Calculated properties

We ran r²SCAN on CuSc₃Zn₂ (Cmmm, orthorhombic) and found that its average volume per atom is 18.0 Å³/atom.